When AlYO3 (GdFeO3-type perovskite, Pnma) is measured, the bulk modulus is 192 GPa (isothermal, from high-pressure compression). When AlYO3 (C2/m) is calculated with SevenNet-0 (machine-learned potential), the bulk modulus B is 122 GPa.

When LiBC2O4F2 (Cmcm) is calculated with r2SCAN, the shear modulus is 10.9 GPa, the elastic modulus (E) is 27.3 GPa, the Poisson coefficient is 0.25, the ρ_calc is 2.11 g/cc, the bulk modulus is 17.9 GPa and the Ranganathan–Ostoja-Starzewski anisotropy index is 4.2.

We ran SevenNet-0 (machine-learned potential) on Ga6PN3Sb2 (Cm) and found that its V/N is 20.4 Å³/atom.

We ran r2SCAN on ScRu on InAs(110) and found that its areal energy density of the interface is -0.61 J/m².

When KPdF4 (Cmcm) is calculated with r2SCAN, the net magnetic moment μ is 0.00 μ_B/atom.

When MgHf2Zr3N6 (C2/m) is calculated with r2SCAN, the ε_2^inter(3 eV) is 2.3 and the ε_2^inter(5 eV) is 3.8.

When CsNaCdS2 (I-4m2) is calculated with SevenNet-0 (machine-learned potential), the bulk modulus B is 21 GPa.

When Sc5CuGa4 (P4/mmm) is calculated with r2SCAN, the bare Drude plasma energy is 3.06 eV, the smallest principal Drude plasma energy ħω_p is 2.24 eV, the position of the lowest plasmon resonance is 14.08 eV, the total solar absorptance of an opaque surface is 44 %, the visible light transmittance of a 10 nm film is 21 % and the spectral extent of optical hyperbolicity is 0.00 eV.

When Fm-3m TiC(100) on Fm-3m SrPo(100) is calculated with r2SCAN+rVV10 (remark: this method failed a lab check: work of separation), the work of separation is 0.59 J/m².

We ran HSE06+D3 on SnH8 (I-4m2) (P = 1 GPa) and found that its calculated lowest direct band-gap energy E_dir is 6.582 eV and its reciprocal of the direction-averaged inverse hole effective mass is 1.717 mₑ.

We ran r2SCAN on Hf2ZrGeO8 (I-42m) and found that its V/N is 10.9 Å³/atom.

When SrCu2SiS4 (I-42m) is calculated with PET-OMAD-S (machine-learned potential), the formation energy from the elements is -0.92 eV per atom.

When PaPuO4 (I41/amd) is calculated with r2SCAN+U, the energy above the convex hull is 0.0 meV/atom and the ρ_calc is 11.03 g/cc.

When LuMnGe2 (Cmmm) is calculated with r2SCAN, the calculated band gap E_g is 0.00 eV.

We ran the study of adsorption in BEEF-vdW (on RPBE's structures) on the Cu2NiGe (100) surface (Pmmn) (slab: large) and found that its BEEF-vdW ensemble uncertainty in the H adsorption energy is 0.09 eV, its BEEF-vdW ensemble uncertainty in the S adsorption energy is 0.15 eV and its BEEF-vdW error estimate for the adsorption energy of hydrogen relative to that of sulfur is 0.10 eV.

We ran SOGGA on MoSi2-type Au2Al (I4/mmm) (-1% biaxial strain in the (001) plane) (remark: without LO-TO splitting) and found that its top zone-centre optical mode is 222 cm-1.